When SbOF3 (No. 136) is calculated with r2SCAN+rVV10, the E_above_hull is 52 meV atom⁻¹, the atomization energy per atom is 3.79 eV per atom, the crystallographic density Dx is 4.97 g/cm³ and the E_form (SOC) is -2.118 eV per atom.
When Sb2Te2S (Pnma) is calculated with r2SCAN+rVV10, the E_above_hull is 69 meV atom⁻¹, the atomization energy per atom is 2.86 eV per atom, the crystallographic density Dx is 5.54 g/cm³ and the E_form (SOC) is -0.117 eV per atom.
When RbAg2U2S6 (No. 2) is calculated with r2SCAN+rVV10, the E_above_hull is 86 meV atom⁻¹, the atomization energy per atom is 4.62 eV per atom, the crystallographic density Dx is 5.75 g/cm³ and the E_form (SOC) is -1.207 eV per atom.
In experiments on Mg3V2O8 (Cmce), the density is 3.473 g/cm³ (orthorhombic, calculated from unit cell, X-ray). When Mg3V2O8 (magnesium orthovanadate) (No. 64) is calculated with r²SCAN, the E_above_hull is 0.0 meV atom⁻¹, the atomization energy per atom is 5.70 eV per atom and the crystallographic density Dx is 3.52 g/cm³.
When Ba2Sr6MnTi7O24 (No. 35) is calculated with r2SCAN+U, the E_above_hull is 14 meV atom⁻¹ and the crystallographic density Dx is 5.42 g/cm³.
Experiment gives V2O5 (Pmmn) a cohesive energy of 5.6292 eV per atom (0 K) and a density of 3.357 g/cm³. When zeta-vanadia is calculated with r²SCAN, the E_above_hull is 35 meV atom⁻¹, the atomization energy per atom is 5.81 eV per atom and the crystallographic density Dx is 3.46 g/cm³.
When Tl3Mn2GeCl9 (No. 164) is calculated with r2SCAN+U+rVV10, the E_above_hull is 40 meV atom⁻¹, the crystallographic density Dx is 4.79 g/cm³ and the E_form (SOC) is -1.251 eV per atom.
When LuOBr (R-3m) is calculated with r2SCAN+rVV10, the E_above_hull is 0.0 meV atom⁻¹, the atomization energy per atom is 6.17 eV per atom and the crystallographic density Dx is 7.63 g/cm³.
When Cu2Co3MnO8 (No. 198) is calculated with r2SCAN+U, the E_above_hull is 39 meV atom⁻¹ and the crystallographic density Dx is 6.05 g/cm³.
We ran r2SCAN+rVV10 on K3FeS3 (No. 14) and found that its E_above_hull is 0.0 meV atom⁻¹, its atomization energy per atom is 3.62 eV per atom and its crystallographic density Dx is 2.39 g/cm³.
Experimentally, K2Pb2O3 (I213) has a density of 5.98 g/cm³ (cubic). We ran r²SCAN on K2Pb2O3 (I213) and found that its E_above_hull is 0.0 meV atom⁻¹, its atomization energy per atom is 3.69 eV per atom, its crystallographic density Dx is 5.95 g/cm³ and its E_form (SOC) is -1.364 eV per atom.
When Cs2ThI8 (C2/m) is calculated with r2SCAN+rVV10, the E_above_hull is 67 meV atom⁻¹, the atomization energy per atom is 3.05 eV per atom, the crystallographic density Dx is 4.54 g/cm³ and the E_form (SOC) is -1.263 eV per atom.
When SrCaAg (I4mm) is calculated with r²SCAN, the E_above_hull is 48 meV atom⁻¹, the atomization energy per atom is 2.42 eV per atom and the crystallographic density Dx is 3.82 g/cm³.
When C12H11Br2NO4 (No. 2) is calculated with r2SCAN+rVV10, the E_above_hull is 272 meV atom⁻¹, the atomization energy per atom is 4.85 eV per atom and the crystallographic density Dx is 2.00 g/cm³.
Measurements on Y4Si3S12 (trigonal, R3c) find a density of 3.5 g/cm³ (X-ray density). When Y4Si3S12 (No. 14) is calculated with r²SCAN, the E_above_hull is 0.0 meV atom⁻¹, the atomization energy per atom is 5.10 eV per atom and the crystallographic density Dx is 3.12 g/cm³.
We ran r²SCAN on Rb2CuClF3 (No. 41) and found that its E_above_hull is 36 meV atom⁻¹, its atomization energy per atom is 3.63 eV per atom and its crystallographic density Dx is 3.75 g/cm³.
When PuBr2Cl3 (Cm) is calculated with r2SCAN+rVV10, the E_above_hull is 173 meV atom⁻¹, the atomization energy per atom is 3.27 eV per atom, the crystallographic density Dx is 4.62 g/cm³ and the E_form (SOC) is -1.545 eV per atom.
When Rb2MnU3O12 (R-3m) is calculated with r2SCAN+U, the E_above_hull is 45 meV atom⁻¹ and the crystallographic density Dx is 6.08 g/cm³.
When K2NpTaO6 (No. 225) is calculated with r2SCAN+U, the E_above_hull is 35 meV atom⁻¹ and the crystallographic density Dx is 6.93 g/cm³.
We ran r²SCAN on Ba2CaCu2CdO6 (P4/mmm) and found that its E_above_hull is 80 meV atom⁻¹, its atomization energy per atom is 4.59 eV per atom and its crystallographic density Dx is 5.63 g/cm³.
When LiTl3O2 (C2/m) is calculated with r2SCAN+rVV10, the E_above_hull is 22 meV atom⁻¹, the atomization energy per atom is 3.39 eV per atom, the crystallographic density Dx is 9.30 g/cm³ and the E_form (SOC) is -0.936 eV per atom.
We ran r2SCAN+rVV10 on Rb2PaUSe6 (No. 225) and found that its E_above_hull is 18 meV atom⁻¹, its atomization energy per atom is 4.58 eV per atom, its crystallographic density Dx is 5.72 g/cm³ and its E_form (SOC) is -1.518 eV per atom.
When BaRuO4Cl (No. 2) is calculated with r²SCAN, the E_above_hull is 79 meV atom⁻¹, the atomization energy per atom is 4.63 eV per atom and the crystallographic density Dx is 3.74 g/cm³.
When Ca13Y6F43 (No. 146) is calculated with r²SCAN, the E_above_hull is 20 meV atom⁻¹, the atomization energy per atom is 5.74 eV per atom and the crystallographic density Dx is 3.94 g/cm³.